Calculated properties

Boltzmann equation in PET-MAD, on a structure that the potential relaxed and DFT didn't, with Te's mass set to 209 gives PbTeO3 (P4_1) (temperature: 300, mass of: Te, mass: 209.0) a relative coherence contribution to the lattice thermal conductivity at room temperature (BTE, machine-learned potential, mass of one element modified) of 47.00 %, a relative contribution of four-phonon processes to the scattering of heat-carrying modes at room temperature, from the Boltzmann transport equation with a machine-learned potential and one element's atomic mass modified of 19.9 %, a phonon mean free path at 50% cumulative lattice thermal conductivity at room temperature (BTE, machine-learning potential, one element's mass changed) of 3.5 nm, an a-axis lattice thermal conductivity at room temperature (BTE, machine-learned potential, atomic mass of one element modified) of 0.65 W m⁻¹ K⁻¹, a lattice thermal conductivity along the b axis at room temperature from the Boltzmann transport equation using a machine-learning potential with the atomic mass of one element changed of 0.65 W m⁻¹ K⁻¹ and a MLIP-based κ_ph parallel to c at room temperature from the Peierls–Boltzmann equation, with one element assigned a different atomic mass of 0.62 W m⁻¹ K⁻¹.

Boltzmann equation in PET-MAD, on a structure that the potential relaxed and DFT didn't, with Ge's mass set to 178.5 gives Ba5Ge2W2O15 (P-3m1) (temperature: 300, mass of: Ge, mass: 178.5) a relative coherence contribution to the lattice thermal conductivity at room temperature (BTE, machine-learned potential, mass of one element modified) of 29.91 %, a relative contribution of four-phonon processes to the scattering of heat-carrying modes at room temperature, from the Boltzmann transport equation with a machine-learned potential and one element's atomic mass modified of 9.4 %, a phonon mean free path at 50% cumulative lattice thermal conductivity at room temperature (BTE, machine-learning potential, one element's mass changed) of 8.2 nm, an a-axis lattice thermal conductivity at room temperature (BTE, machine-learned potential, atomic mass of one element modified) of 2.57 W m⁻¹ K⁻¹, a lattice thermal conductivity along the b axis at room temperature from the Boltzmann transport equation using a machine-learning potential with the atomic mass of one element changed of 2.57 W m⁻¹ K⁻¹ and a MLIP-based κ_ph parallel to c at room temperature from the Peierls–Boltzmann equation, with one element assigned a different atomic mass of 1.20 W m⁻¹ K⁻¹.